{"compound": "AlPSeS₃", "space_group": "P1", "method": "r2SCAN", "vib. entropy (50 K) [J/(mol K)]": 18.0, "vib. entropy (100 K) [J/(mol K)]": 52.2, "vib. entropy (200 K) [J/(mol K)]": 112.8, "vib. entropy (298 K) [J/(mol K)]": 159.6, "vib. entropy (600 K) [J/(mol K)]": 254.4, "vib. entropy (1000 K) [J/(mol K)]": 328.8}
{"compound": "Sr₄IrO₆", "space_group": "R3̄c", "method": "r2SCAN", "vib. entropy (50 K) [J/(mol K)]": 20, "vib. entropy (100 K) [J/(mol K)]": 76, "vib. entropy (200 K) [J/(mol K)]": 185, "vib. entropy (298 K) [J/(mol K)]": 271, "vib. entropy (600 K) [J/(mol K)]": 447, "vib. entropy (1000 K) [J/(mol K)]": 582}
{"compound": "MoO₃-II", "space_group": "P2₁/m", "method": "r²SCAN+rVV10", "vib. entropy (50 K) [J/(mol K)]": 4.4, "vib. entropy (100 K) [J/(mol K)]": 18.0, "vib. entropy (200 K) [J/(mol K)]": 48.4, "vib. entropy (298 K) [J/(mol K)]": 74.4, "vib. entropy (600 K) [J/(mol K)]": 131.6, "vib. entropy (1000 K) [J/(mol K)]": 178.8, "measured": "MoO3 (molybdite, Pnma): standard entropy = 18.58 cal/(mol K) (298 K)"}
{"compound": "Na2HPO4", "space_group": "P21/c", "method": "r2SCAN", "vib. entropy (50 K) [J/(mol K)]": 11.2, "vib. entropy (100 K) [J/(mol K)]": 40.8, "vib. entropy (200 K) [J/(mol K)]": 99.2, "vib. entropy (298 K) [J/(mol K)]": 145.6, "vib. entropy (600 K) [J/(mol K)]": 248.8, "vib. entropy (1000 K) [J/(mol K)]": 337.6, "measured": "Na2HPO4 (P21/m): standard entropy = 35.97 cal/(mol K) (298.15 K, adiabatic calorimetry)"}
{"compound": "chalcopyrite-type AgFeS₂", "method": "r2SCAN", "vib. entropy (50 K) [J/(mol K)]": 24.4, "vib. entropy (100 K) [J/(mol K)]": 54.8, "vib. entropy (200 K) [J/(mol K)]": 104.0, "vib. entropy (298 K) [J/(mol K)]": 138.8, "vib. entropy (600 K) [J/(mol K)]": 205.2, "vib. entropy (1000 K) [J/(mol K)]": 255.6}
{"compound": "NaCoF₃", "space_group": "Cmcm", "method": "r²SCAN+U", "vib. entropy (50 K) [J/(mol K)]": 7.0, "vib. entropy (100 K) [J/(mol K)]": 31.0, "vib. entropy (200 K) [J/(mol K)]": 83.0, "vib. entropy (298 K) [J/(mol K)]": 124.0, "vib. entropy (600 K) [J/(mol K)]": 205.0, "vib. entropy (1000 K) [J/(mol K)]": 267.5}
{"compound": "Ag₂F₅", "space_group": "P1̄", "method": "r2SCAN", "vib. entropy (50 K) [J/(mol K)]": 25.9, "vib. entropy (100 K) [J/(mol K)]": 70.7, "vib. entropy (200 K) [J/(mol K)]": 147.0, "vib. entropy (298 K) [J/(mol K)]": 203.7, "vib. entropy (600 K) [J/(mol K)]": 316.4, "vib. entropy (1000 K) [J/(mol K)]": 403.9}
{"compound": "Sc6MoO12", "space_group": "R-3", "method": "r2SCAN", "vib. entropy (50 K) [J/(mol K)]": 13, "vib. entropy (100 K) [J/(mol K)]": 63, "vib. entropy (200 K) [J/(mol K)]": 200, "vib. entropy (298 K) [J/(mol K)]": 325, "vib. entropy (600 K) [J/(mol K)]": 608, "vib. entropy (1000 K) [J/(mol K)]": 838}
{"compound": "half-Heusler TaCoSn", "space_group": "F4̄3m", "method": "r2SCAN", "vib. entropy (50 K) [J/(mol K)]": 6.9, "vib. entropy (100 K) [J/(mol K)]": 27.3, "vib. entropy (200 K) [J/(mol K)]": 65.4, "vib. entropy (298 K) [J/(mol K)]": 92.1, "vib. entropy (600 K) [J/(mol K)]": 142.5, "vib. entropy (1000 K) [J/(mol K)]": 180.3}
{"compound": "CaInVF₆", "space_group": "P312", "method": "r²SCAN+U", "vib. entropy (50 K) [J/(mol K)]": 48.6, "vib. entropy (100 K) [J/(mol K)]": 107.1, "vib. entropy (200 K) [J/(mol K)]": 205.2, "vib. entropy (298 K) [J/(mol K)]": 279.0, "vib. entropy (600 K) [J/(mol K)]": 424.8, "vib. entropy (1000 K) [J/(mol K)]": 536.4}
{"compound": "BiFeO₃", "space_group": "C2/c", "method": "r²SCAN+U", "vib. entropy (50 K) [J/(mol K)]": 12.5, "vib. entropy (100 K) [J/(mol K)]": 36.0, "vib. entropy (200 K) [J/(mol K)]": 81.5, "vib. entropy (298 K) [J/(mol K)]": 119.0, "vib. entropy (600 K) [J/(mol K)]": 197.5, "vib. entropy (1000 K) [J/(mol K)]": 259.0}
{"compound": "Sc2SnTe4", "space_group": "C2/m", "method": "r²SCAN+rVV10", "vib. entropy (50 K) [J/(mol K)]": 53.2, "vib. entropy (100 K) [J/(mol K)]": 130.9, "vib. entropy (200 K) [J/(mol K)]": 236.6, "vib. entropy (298 K) [J/(mol K)]": 303.1, "vib. entropy (600 K) [J/(mol K)]": 422.8, "vib. entropy (1000 K) [J/(mol K)]": 511.7}